Calculated properties

Al2 Hf2 Ni3 Zn1 [P3m1, no. 156] | DFT (r2SCAN) | volume of the unit cell (Z = 1): 117.1 Å³